DFT results

| crystal | symmetry | system | functional | remark | result | observed |
|---|---|---|---|---|---|---|
| Li2SiO3 | No. 36 | - | DFT-r2SCAN | - | B/G 1.49; longitudinal sound velocity 7.81 km/s; speed of sound (transverse waves) 4.65 km/s; mean sound speed 5.15 km/s; Debye temperature (Θ_D) 717 K; minimal lattice thermal conductivity (k_min) 2.1 W/(m·K) | - |
| Ca2MgPoO6 | No. 14 | - | DFT-r2SCAN | - | formation energy -2.30 eV atom⁻¹ | - |
| SrLa2S2F4 | No. 139 | H interstitial | r2SCAN with HSE06 band edges | - | (+1/−1) defect level above the top of the valence band 1.93 eV; (+1/−1) defect level below the bottom of the conduction band 0.81 eV | - |
| MgNiRh14 | No. 123 | - | r2SCAN + SOC | - | orbital moment per Ni atom (M ∥ c) 0.069 μ_B; local orbital moment on Ni for spin quantisation along the a axis 0.055 μ_B | - |
| Be3Nb | No. 166 | neutral Be-site vacancy (site 3 of 3), 48-atom cell, Nb-rich | DFT-HSE06 | doubtful: it includes the strain energy of another functional's geometry | E_form 2.55 eV | - |
| NbW | No. 65 | - | Eliashberg theory (on r2SCAN's linear response, with PBEsol's spin-orbit correction) | - | Sommerfeld coefficient γ (r2SCAN, SOC-corrected where applicable) 3.33 mJ/(mol K²); anisotropic Eliashberg T_c (r2SCAN, with any spin-orbit correction) 0.0 K; EPC constant λ (r2SCAN, SOC-corrected where applicable) 0.29; isotropic Eliashberg T_c (r2SCAN, SOC-corrected where applicable) 0.0 K; electron–phonon coupling constant times mean square phonon energy 140 meV²; logarithmic average phonon frequency ω_log in r2SCAN, including any spin-orbit correction 19.1 meV | - |
| CdS1−xSex (x = 0.25)/CdS1−xTex (x = 0.0625) heterostructure (substrate: CdS0.75Se0.25(110)) | - | - | HSE06 + SOC | - | conduction-band offset (CdS0.9375Te0.0625 minus CdS0.75Se0.25) 0.021 eV; valence-band offset (CdS0.75Se0.25 minus CdS0.9375Te0.0625) -0.106 eV; theoretical energy gap of CdS0.75Se0.25 1.860 eV; theoretical energy gap of CdS0.9375Te0.0625 1.775 eV | - |
| Bi2Si3O9 | No. 176 | O self-interstitial | r2SCAN with HSE06 band edges | further charges may be stable | number of unpaired electrons in the 0 charge state 0.00; number of unpaired electrons in the -1 charge state 1; number of unpaired electrons in the -2 charge state 0.00 | - |
| TaNbPt2 | C2/m | +0.8% biaxial strain in the (001) plane | DFT-r2SCAN | - | cell volume per atom 16.4 Å³ per atom | - |
| Tl2TiBr5Cl | No. 107 | - | DFT-HSE06 | - | theoretical minimum direct band gap 2.49 eV; bandgap calculated with spin–orbit coupling (SOC) 2.37 eV; theoretical min. direct gap (incl. SOC) 2.37 eV | - |
| NaBaP3O9·3H2O | No. 2 | - | DFT-r2SCAN | - | 2p orbital population per O atom (occupied states) 5.0; normalized first moment of the occupied O 2p projected density of states about the VBM -2.52 eV | - |
| NH6AsO4 | I-42d | - | DFT-r2SCAN | - | density ρ 2.36 g/cc | density = 2.31 g/cm³ (single crystal) |